r2SCAN+SOC gives S$_3$VY (space group Pnma) a spin contribution to the magnetization of 0.24 T.